Within HSE06 hybrid DFT, electrons in SmKTe2 in #166 is found to have a Seebeck coefficient (1e+18 cm⁻³ doping, 900 K) of -672 μV/K, a Seebeck coefficient (1e+19 cm⁻³ doping, 900 K) of -474 μV/K, a Seebeck coefficient (1e+20 cm⁻³ doping, 900 K) of -279 μV/K and a Seebeck coefficient (1e+21 cm⁻³ doping, 900 K) of -113 μV/K. MnPt5 in Cmmm was studied in vdW-DF, where its density of electronic states g(E) within roughly 0.2 eV on either side of the Fermi level equals 1.001 states/eV per atom, its spin polarisation in the vicinity of the Fermi level equals 16.99 % and its maximum local spin moment equals 3.912 μB. Within r2SCAN meta-GGA, Sn6InMg in #123 is found to have an abs(CQ) for In of 121 MHz and a position of the highest-frequency peak in the indium NQR spectrum of 20.2 MHz. Within r2SCAN meta-GGA, Cu3Mo2O9 in Pnma is found to have an effective mass of electrons of 24.00 mₑ. Within r2SCAN+rVV10, a (010) slab of Cs4ON10 in #5 (remark: perhaps lowered by a distortion) is found to have an E_surf of 0.35 J m-2. Within r2SCAN+SOC, electrons in BaGeTeO6 in #163 is found to have a maximum power factor divided by relaxation time at 300 K of 2.9 ×10¹⁰ W/(m K² s), a maximum power factor divided by relaxation time at 600 K of 8.2 ×10¹⁰ W/(m K² s) and a maximum power factor divided by relaxation time at 900 K of 14 ×10¹⁰ W/(m K² s). Ga4Cu4La3 in #71 was studied in r2SCAN meta-GGA, where its small-sphere absorption in water over the 400–700 nm range equals 25 μm²/μm³ and its small-sphere absorption in water over the 700–1350 nm range equals 6.1 μm²/μm³. Li2Sr2AlP3O12 in #14 was studied in r2SCAN meta-GGA, where its electron effective mass along the b axis equals 0.59 mₑ and its effective mass of electrons in the plane perpendicular to that direction equals 0.54 mₑ. Ga2B4As3Bi3 in #156 was studied in DFT (PBEsol), where its theoretical band gap Eg equals 0.00 eV. Within r2SCAN meta-GGA, the 119Sn Mössbauer spectrum of SnSc2NiO6 in #146 is found to have a Sn Mössbauer isomer shift with respect to CaSnO3 or SnO2 of 0.22 mm/s, a Mössbauer quadrupole splitting of tin of -0.19 mm/s, a Vzz at the Sn nucleus of 2.26 ×10²¹ V/m² and an asymmetry parameter of the electric field gradient at Sn of 0.00. Within r2SCAN meta-GGA, InBa in #51 is found to have a distance between nearest indium atoms of 3.42 Å and a distance between the nearest barium and indium atoms of 3.60 Å. Within r2SCAN+DMFT at 600 K with a fixed double counting, Mn3Cr2H5 in #12 (double counting: fixed, bands: r2scan, kelvin: 600) is found to have a magnetic-ion PDOS normalized to the total DOS at the poorer DMFT gap edge (0 when the gap is absent or determined by a wide band) of 0.00 %. HgMgS2 in #26 (T/K = 300) was studied in r2SCAN meta-GGA, where its ω at 50% κph accumulation equals 57 cm^-1 and its ω at 90% κph accumulation equals 172 cm^-1. Within r2SCAN+U, FeMg14CuO16 in #47 is found to have a site-projected magnetic moment of Cu of -0.45 μB and a site-projected magnetic moment of Fe of 3.58 μB. HfSi2O3N2 in #8 was studied in r2SCAN meta-GGA, where its formation enthalpy equals -2.42 eV/atom. Within r2SCAN meta-GGA, primitive tetragonal Rh4DyB4 is found to have a reflectivity at 450 nm of 53 %, a reflectivity at 550 nm of 51 %, a reflectivity at 633 nm of 53 % and a reflectivity at 650 nm of 55 %.